Formula & Space group & Case & Method & Remark & Result \\
\hline
LiTl$_2$VBr$_6$ & P-1, #2 & - & r2SCAN+U+rVV10 & - & mean Bader basin volume V$_{Bader}$ of Li 3.6 Å^3; mean Bader basin volume V$_{Bader}$ of Tl 32.0 Å^3; mean Bader basin volume V$_{Bader}$ of V 10.1 Å^3; mean Bader basin volume V$_{Bader}$ of Br 34.1 Å^3 \\
β1-Cu$_3$Al & - & (111) biaxial strain, ε = +2% & DFT (LDA) & - & calculated band gap E$_g$ 0.00 eV \\
Lu$_3$GaC$_2$F$_4$ & Cm, #8 & - & DFT (r2SCAN) & doubtful: two programs disagree under PBEsol & mean atomic volume 14.6 Å3/atom \\
Ta3Se2 & I4/mmm & - & rev-vdW-DF2 & - & depth of the highest occupied state below the vacuum level in an isolated layer 3.92 eV; vacuum-level shift from one side of a freestanding layer to the other 0.00 eV; calculated band gap increase from bulk to freestanding monolayer 0.00 eV; isolated-layer net areal moment density m/A 0 μB per nm² \\
Sr2GeSe4 & Ama2 & - & r2SCAN and r2SCAN+rVV10 & signs depend on the cell's orientation & electrooptic constant r$_{42}$ 3.51 pm/V; electrooptic constant r$_{23}$ 3.51 pm/V; electrooptic constant r$_{51}$ -2.85 pm/V; electrooptic constant r$_{13}$ -2.83 pm/V; electrooptic constant r$_{33}$ 2.31 pm/V \\
La2NiIr3Ga4 & P-4m2 & - & DFT (r2SCAN) & - & C$_{11}$ 174 GPa; C$_{12}$ 99.3 GPa; C$_{13}$ 123 GPa; C$_{33}$ 178 GPa; C$_{44}$ 40.6 GPa; C$_{66}$ 20.9 GPa \\
ZnO & P6$_3$mc, #186 & Mg dopant on a Zn site (Mg$_{\mathrm{Zn}}$), 2b site (1/3, 2/3, 0.17), under the growth conditions most favorable for the defect & r2SCAN with HSE06 band edges & - & formation energy in the 0 charge state with the Fermi level at the valence band maximum 0.12 eV \\
Hf$_2$TiIr$_2$In$_3$ & Amm2, #38 & - & DFT (r2SCAN) & - & ε′(633 nm) 1.5; absorptive part ε$_2$ of the complex permittivity for 633 nm light 29 \\
La$_4$Bi$_2$AsP & P2/m, #10 & - & r2SCAN+rVV10 & - & La 5d PDOS per atom integrated over occupied states 1.9; La 4f PDOS per atom integrated over occupied states 0.2; band center ε_4f − E$_F$ of occupied La states -1.27 eV; Bi 6s PDOS per atom integrated over occupied states 1.6; band center ε_6s − E$_F$ of occupied Bi states -10.04 eV; Bi 6p PDOS per atom integrated over occupied states 3.7 \\
Hf$_3$BN$_2$ & Immm, #71 & - & RPBE & - & DFT-RPBE adsorption energy E$_{ads}$ of N -0.92 eV \\
Sr$_2$Ir$_2$In$_3$Sn & Cm, #8 & - & DFT (r2SCAN) & - & Ir 5d PDOS per atom integrated over occupied states 8.3; band center ε_5d − E$_F$ of occupied Ir states -2.20 eV; In 5s PDOS per atom integrated over occupied states 1.3; band center ε_5s − E$_F$ of occupied In states -5.64 eV; In 5p PDOS per atom integrated over occupied states 2.3; band center ε_5p − E$_F$ of occupied In states -2.74 eV \\
Ba2Cu2Cd2S5 & C2/m & S vacancy, site 2a at 0 0 0 & r2SCAN with HSE06 band edges & further charges may be stable & (2+/0) defect level above the top of the valence band 0.93 eV; (2+/0) defect level below the bottom of the conduction band 1.26 eV; acceptor ionization energy (0/-) 2.13 eV; (0/-) defect level below the bottom of the conduction band 0.06 eV \\
SrYScTe$_4$ & P2/m, #10 & holes & r2SCAN + SOC & The undoped crystal's own electrons and holes change the coefficient by 10 μV/K or more up to 10¹⁸ per cm³ at 600 K and up to 10¹⁹ at 900 K, and the second set's often at heavier doping and lower temperature too. Those values hang on the gap, and on giving electrons and holes the same relaxation time. r2SCAN usually makes a gap too narrow. HSE06 gives these bands a gap of 0.73 eV & (PF/τ)_max (300 K, abs(S) ≥ 100 μV/K) 2.7 ×10¹⁰ W/(m K² s); (PF/τ)_max (600 K, abs(S) ≥ 100 μV/K) 9.3 ×10¹⁰ W/(m K² s) \\
Sr$_2$HfNiO$_6$ & P4/mmm, #123 & - & PET-OMat-S (machine-learned potential) & - & mean atomic volume 13.1 Å3/atom \\
YMgPdAu & F-43m, #216 & - & DFT (r2SCAN) & - & plasma frequency 6.55 eV; √⟨v_F²⟩ 7.55 ×10⁵ m/s; interconnect figure of merit ρλ 9.24 ×10⁻¹⁶ Ω m² \\
ZrRhAs & F-43m, #216 & - & r2SCAN+rVV10 & doubtful: it includes the strain energy of another functional's geometry & ΔE$_f$ -1.15 eV per atom \\
Ag$_3$AsO$_4$ & R3c, #161 & n-type carriers & r2SCAN + SOC & The undoped crystal's own electrons and holes change the coefficient by 10 μV/K or more up to 10¹⁹ per cm³ at 600 K and up to 10¹⁹ at 900 K, and the second set's often at heavier doping and lower temperature too. Those values hang on the gap, and on giving electrons and holes the same relaxation time. r2SCAN usually makes a gap too narrow. HSE06 gives these bands a gap of 1.40 eV & thermoelectric power (TEP) at 900 K with doping of 1e+18 per cubic centimetre -199 μV K⁻¹; thermoelectric power (TEP) at 900 K with doping of 1e+19 per cubic centimetre -202 μV K⁻¹; thermoelectric power (TEP) at 900 K with doping of 1e+20 per cubic centimetre -146 μV K⁻¹ \\
La$_2$O$_2$(SO$_4$) & I-42m, #121 & - & DFT (r2SCAN) & - & average partial charge on lanthanum by Bader partitioning 2.21 e; average partial charge on sulfur by Bader partitioning 4.12 e; average partial charge on oxygen by Bader partitioning -1.42 e \\
LiFeP$_2$O$_7$ & P2$_1$, #4 & - & r2SCAN+U & - & net spin moment 0.00 μB/atom \\
La$_8$RhCu$_2$ & C2/m, #12 & - & DFT (r2SCAN) & - & C$_{46}$ 5.2 GPa \\
Cu$_2$FeAlO$_4$ & P-3m1, #164 & - & r2SCAN+U & - & distance to the convex hull 28 meV atom⁻¹; ρ 5.35 g/cm^3 \\
La$_2$Pt$_4$Sn$_3$Bi & P-4m2, #115 & - & DFT (r2SCAN) & - & La 5d PDOS per atom integrated over occupied states 2.0; band center ε_5d − E$_F$ of occupied La states -2.42 eV; La 4f PDOS per atom integrated over occupied states 0.2; band center ε_4f − E$_F$ of occupied La states -1.83 eV; Pt 5d PDOS per atom integrated over occupied states 9.0; band center ε_5d − E$_F$ of occupied Pt states -3.46 eV \\
NiCr$_{15}$O$_{24}$ & R3, #146 & - & r2SCAN+U & - & net spin moment 0.10 μB/atom \\
Ca$_8$Mg$_2$Al & Imm2, #44 & - & DFT (r2SCAN) & - & magnitude of e²qQ/h at the Al site 4.78 MHz; highest ν$_{NQR}$(Al) 1.43 MHz \\